Computed values

compound; symmetry; case; theory; remark; result
tetragonal Fe6AlSi; P4/mmm, no. 123; -; r²SCAN; -; "L* value 78; a* 1; C* value in CIELAB color space 1"
rhombohedral Tl2Sr(SeO4)2; R-3m, no. 166; -; r²SCAN; -; "elastic stiffness constant C11 50.9 GPa; elastic stiffness constant C12 41.9 GPa; elastic stiffness constant C13 24.0 GPa; elastic stiffness constant C33 53.0 GPa; elastic stiffness constant C44 13.3 GPa; elastic stiffness constant C14 1.8 GPa"
a-O-Y (40 at.% Y, balance O); -; point defect Si_O, site average; HSE06; "this method missed its lab check; a learned potential made the glass"; "Et − EV, vertical transition +1 → +2 2.00 eV; vertical transition level (+1 → +2), depth below the conduction band minimum 3.20 eV; Et − EV, vertical transition +1 → 0 4.28 eV; vertical transition level (+1 → 0), depth below the conduction band minimum 0.92 eV; Et − EV, vertical transition 0 → +1 2.43 eV; vertical transition level (0 → +1), depth below the conduction band minimum 2.77 eV"
monoclinic RuOs3P8; P2/m, no. 10; start: r²SCAN; G0W0@r2SCAN; -; "smallest direct energy gap from single-shot GW with r²SCAN orbitals and eigenvalues 1.42 eV; minimum direct gap minus fundamental gap from G0W0 on top of r2SCAN 0.33 eV"
monoclinic LaAm5N6; C2/m, no. 12; -; r²SCAN; -; "resistivity × MFP, worst axis 33.2 ×10⁻¹⁶ Ω m²; spin polarization of the current 100 %"
monoclinic AgZnInTe3; Cm, no. 8; point defect v_Te, 2a site, fractional coordinates 0.49, 0, 0.25, growth limit where the defect forms most readily; r2SCAN+rVV10 with HSE06 band edges; further charges may be stable; defect formation energy at mid-gap 1.96 eV
monoclinic Zr3Pd4As4; Pm, no. 6; mobile electrons; r2SCAN + SOC; The undoped crystal's own electrons and holes change the coefficient by 10 μV/K or more up to 10²¹ per cm³ at 300 K, up to 10²¹ at 600 K and up to 10²¹ at 900 K, and the second set's often at heavier doping and lower temperature too. Those values, of which some even have their sign reversed, hang on the overlap, and on giving electrons and holes the same relaxation time. r2SCAN can close a real gap. HSE06 gives these bands no gap; "thermopower S with 1e+18 carriers/cm³ at 900 K 6 uV/K; thermopower S with 1e+19 carriers/cm³ at 900 K 5 uV/K; thermopower S with 1e+20 carriers/cm³ at 900 K 1 uV/K; thermopower S with 1e+21 carriers/cm³ at 900 K -28 uV/K"
tetragonal Ba2La4As3O2; I4/mmm, no. 139; -; r2SCAN+rVV10; -; "n(Ba 5p) per atom summed over filled states 5.9; occupied Ba 5p band centre relative to EF -14.31 eV; n(La 5d) per atom summed over filled states 1.9; occupied La 5d band centre relative to EF -2.79 eV; n(La 4f) per atom summed over filled states 0.2; occupied La 4f band centre relative to EF -2.83 eV"
orthorhombic V5NiRh4; Pmmm, no. 47; -; r²SCAN; -; "electric field gradient Vzz at Ni -1.14 ×10²¹ V/m²; (Vxx − Vyy)/Vzz at the Ni site 0.36; abs(CQ) for Ni 4.48 MHz; Ni NQR frequency ν_NQR (highest line) 2.29 MHz"
orthorhombic Pd2InBi; Pbcm, no. 57; -; HSE06; -; calculated band gap Eg 0.0 eV
TiFe6Al6; Immm; -; r²SCAN; -; "elastic stiffness constant C11 315 GPa; elastic stiffness constant C12 29.5 GPa; elastic stiffness constant C13 76.2 GPa; elastic stiffness constant C22 323 GPa; elastic stiffness constant C23 28.5 GPa; elastic stiffness constant C33 318 GPa"
CrTa2O5N; P21; -; r2SCAN+U; -; E_form -2.6 eV per atom
orthorhombic CoRu2O6; Cmmm, no. 65; -; r2SCAN+U; -; "bulk-to-shear modulus ratio 2.36; vl 7.34 km/s; transverse sound velocity 3.82 km/s; average sound speed v_avg 4.27 km/s; θD 583 K; κ_min 1.7 W/(m·K)"
orthorhombic Ba6PS4; Cmcm, no. 63; -; r2SCAN+rVV10; -; incompressibility 37 GPa
RbZn(HSeO3)2Br; P2/c; -; r2SCAN shifted to the HSE06 gap; -; "refractive index extrapolated to infinite wavelength 1.75; electronic part of the relative permittivity (εel) 3.05; optical constant n at 589 nm 1.77; long-wavelength birefringence 0.073; Δn at 589 nm 0.081; constringence 38"
TaB2(10-11) (P6/mmm) on a FeNi3(110) (Pm-3m) substrate; -; -; r2SCAN+rVV10; -; "separation work 3.76 J m⁻²; shortest film–substrate distance 1.90 Å; Φ(TaB2) − Φ(FeNi3) 0.07 eV"
orthorhombic LaSn(110) slab; Cmcm, no. 63; terminated by La over Sn; r²SCAN; -; perpendicular relaxation of the outermost lanthanum atoms away from the slab's central plane -0.30 Å
monoclinic CaAu(SeO3)2; C2/c, no. 15; -; HSE06; -; "largest unsigned sphere-projected magnetic moment among gold sites 0.51 Bohr magnetons; largest unsigned sphere-projected magnetic moment among oxygen sites 0.11 Bohr magnetons"
rhombohedral Mg2SeTe; R-3m, no. 166; (0001)-plane biaxial strain: -2.4%; GGA-PBEsol; -; "strain energy per atom 10.95 meV atom⁻¹; avg. in-plane stress (+ = tension) -3.068 GPa"
monoclinic MgAgInSn; Cm, no. 8; -; r²SCAN; -; "electric field gradient Vzz at In -8.24 ×10²¹ V/m²; (Vxx − Vyy)/Vzz at the In site 0.18; abs(CQ) for In 154 MHz; In NQR frequency ν_NQR (highest line) 25.6 MHz; electric field gradient Vzz at Sn 7.33 ×10²¹ V/m²; (Vxx − Vyy)/Vzz at the Sn site 0.62"
orthorhombic Rh5Zn6; Immm, no. 71; -; r²SCAN; -; "PDOS(EF) of rhodium 4d orbitals per eV per atom of Rh 0.80; PDOS(EF) of zinc 3d orbitals per eV per atom of Zn 0.020"
tetragonal MoCrSi4; P4/mmm, no. 123; -; r²SCAN; -; "abs(CQ) for Cr 21.6 MHz; Cr NQR frequency ν_NQR (highest line) 10.8 MHz"
monoclinic Ca2TaN3; C2/c, no. 15; -; r²SCAN; -; incompressibility 84 GPa
rhombohedral Ti2V3Pd; R-3m, no. 166; -; MACE-MPA-0 (machine-learned potential); -; incompressibility 167 GPa